First-principles data

| formula | symmetry | theory | magnetic moment [μB/formula unit] |
|---|---|---|---|
| VKB2O6 | Cmc21 | r2SCAN meta-GGA | 0.00 |